DFT results

Task: estimate the r2SCAN+U result for CoFe3(PO4)4 (space group Pm).
Answer: electron density-of-states effective mass 7.3 mₑ, N_C (300 K) 5e+20 cm⁻³, energy of the next same-spin conduction band above the lowest conduction band 0.11 eV, exchange splitting between the conduction band minima of the two spin channels 1.22 eV, m_h* 6.6 mₑ and m_h* (DOS) 5.6 mₑ